Simulation summary

DFT-PBEsol run on orthorhombic Ru6Cd5P [Immm] finished: conventional cell volume (Z = 2) = 375.0 Å³
DFT (r2SCAN) run on orthorhombic Mg2Pd2Sn [Immm] finished: conventional cell volume = 186.9 Å³, number of atoms in the cell = 10
DFT (r2SCAN) run on LiY3Ga [Cmcm] finished: volume of the conventional unit cell = 583.2 Å³, number of atoms in the cell = 20
DFT (r2SCAN) run on triclinic NaSeO4 [P-1] finished: volume of the unit cell = 168.9 Å³, number of formula units Z = 2, volume per atom = 14.07 Å³
MACE-MPA-0 (machine-learned potential) run on MgSb2O6 [Cmmm] finished: conventional cell volume = 424.3 Å³, number of formula units Z = 4
r2SCAN+SOC run on RhCu5 [Cmmm] finished: unit cell volume (12 atoms) = 142.8 Å³
r2SCAN+rVV10 run on ScAuGe [P63mc] finished: volume of the unit cell = 110.6 Å³, number of atoms in the cell = 6
DFT (r2SCAN) run on zinc blende AlAs [F-43m] finished: volume of the unit cell = 183.1 Å³, number of atoms in the cell = 8